Calculated properties

Na6Mn3Br14 [P3, no. 143] was studied in r2SCAN+U+rVV10 shifted to the HSE06 gap, where its calculated absorption onset relative to the band gap equals 0.05 eV, its direct absorption onset at α = 10 μm⁻¹ equals 1.91 eV, its coefficient of direct absorption for 589 nm light equals 7.5 per μm and its ideal solar cell efficiency η (thickness L = 0.5 μm, direct absorption) equals 31.2 %.
Y6AuZn2 [Immm] was studied in r²SCAN, where its lightness (L*) equals 80, its redness (a*) equals 0.00, its yellowness (b*) equals 5 and its CIELAB chroma C* equals 5.
Within G0W0@r2SCAN, BaSrFe4O8 [P-31m] (start: r²SCAN) is found to have a G0W0 quasiparticle band gap (r2SCAN starting point) of 4.22 eV, a minimum spin-conserving direct band gap (r2SCAN+G0W0) of 4.23 eV, an exchange splitting of the conduction band minimum from G0W0 on top of r2SCAN of 0.00 eV and a quasiparticle spin splitting of the VB edge in r²SCAN-based G_0W_0 of 0.00 eV.
A neutral lanthanum vacancy (V_La) (20-fold site) in LaPt5Sb [P-1, no. 2] (42-atom host supercell) was studied in GGA-PBEsol, where its DOS within ~0.4 eV of E_F equals 0.624 states/eV per atom.
Within r²SCAN, InAsO4 [I4_1/amd, no. 141] (absolute temperature 600 K) is found to have a size of cubic forces relative to harmonic forces in per cent for classical thermal motion of 20, a percent of heat-carrying phonon scattering due to four-phonon processes of 15 and a percentage of κ_lat carried by phonon coherences of 19.
Within r²SCAN, Mg2Ag4Sn [Immm, no. 71] is found to have an absorption cross section per particle volume (C_abs/V) for a small sphere immersed in water, 400 to 700 nm of 17 μm²/μm³ and an absorption cross section per particle volume (C_abs/V) for a small sphere immersed in water, 700 to 1350 nm of 3.4 μm²/μm³.
Within r²SCAN, Hf6ZrNb [Amm2, no. 38] is found to have a density of states at the Fermi energy of 0.85 per eV per atom.
Within MS-PBEl, Cu5Ag4 [I4/m] (remark: doubtful: it includes the strain energy of another functional's geometry) is found to have a formation energy of 0.1 eV atom⁻¹.